Computed values

vdW-DF3-opt2 predicts that InAl3P4 (Amm2) has a cell volume of 349.6 Å³ and a number of formula units Z of 2.